Calculated properties

In2O2(CN2) in #164 / r2SCAN, averaged at 300 K / mean hole mass 2.07 mₑ
RbInCl2F2 in #123 / r2SCAN+rVV10, averaged at 300 K / mean hole mass 1.39 mₑ
Sr2MgO2Cl2 in #139 / r2SCAN+rVV10, averaged at 300 K / mean hole mass 1.81 mₑ
Cd5S4Br2 in #115 / a calculation of effective masses (r2SCAN on HSE06+D3's structure, without spin-orbit coupling) / mean hole mass 1.36 mₑ / density-of-states mass of the electrons 0.22 mₑ / electron mass in the lightest direction 0.21 mₑ / electron mass in the heaviest direction 0.27 mₑ / electrons' distance to the next band at their edge 1.24 eV / density-of-states mass of the holes 2.27 mₑ